{"formula": "orthorhombic CdBeTe2", "sg": "#26", "xc": "r²SCAN+rVV10 and r²SCAN", "frequency of the strongest Raman-active phonon [cm⁻¹]": 135, "integrated intensity of the strongest Raman line as a percentage of the total": 38, "Raman efficiency (strongest line) [×10⁻⁹ per cm per sr]": 1100, "total Raman scattering efficiency S [×10⁻⁹ per cm per sr]": 2900, "average electronic contribution to the dielectric constant": 7.23}
{"formula": "Sr6Nb2O11", "sg": "P1", "xc": "r2SCAN", "frequency of the strongest Raman-active phonon [cm⁻¹]": 776, "integrated intensity of the strongest Raman line as a percentage of the total": 12, "Raman efficiency (strongest line) [×10⁻⁹ per cm per sr]": 42, "total Raman scattering efficiency S [×10⁻⁹ per cm per sr]": 340, "average electronic contribution to the dielectric constant": 3.75}
{"formula": "Bi14WO24", "sg": "P1", "xc": "r2SCAN", "frequency of the strongest Raman-active phonon [cm⁻¹]": 143, "integrated intensity of the strongest Raman line as a percentage of the total": 30, "Raman efficiency (strongest line) [×10⁻⁹ per cm per sr]": 1300, "total Raman scattering efficiency S [×10⁻⁹ per cm per sr]": 4300, "average electronic contribution to the dielectric constant": 5.13}
{"formula": "tetragonal zinc aluminum telluride", "sg": "#111", "xc": "r²SCAN+rVV10 and r²SCAN", "frequency of the strongest Raman-active phonon [cm⁻¹]": 119, "integrated intensity of the strongest Raman line as a percentage of the total": 60, "Raman efficiency (strongest line) [×10⁻⁹ per cm per sr]": 4400, "total Raman scattering efficiency S [×10⁻⁹ per cm per sr]": 7300, "average electronic contribution to the dielectric constant": 7.42}